At the DFT-LDA level, ordered InP0.4As0.6 in I-4m2 (remark: doubtful: it includes the strain energy of another functional's geometry) shows an E_f of -0.20 eV atom⁻¹.